DFT results

* tetragonal PdCoYSi2 (space group I-4m2, no. 119): r2SCAN d ln M/d ln V 1.45, bulk modulus 136 GPa